Calculated properties

| Formula | Space group | Theory | Result |
|---|---|---|---|
| triclinic iron titanium oxide Fe5Ti3O12 | P1, #1 | r2SCAN+U | conventional cell volume (Z = 1) 209.8 Å³ |
| orthorhombic mercury zinc sulfide Hg2ZnS3 | Imm2, #44 | r2SCAN | conventional cell volume 283.6 Å³; number of atoms in the cell 12 |